DFT results

Sc2Cu4Be3 (Fmmm, orthorhombic) | r2SCAN meta-GGA | bandwidth of hyperbolic dispersion: 0.00 eV | average interband ε₂ between 800 and 2500 nm: 32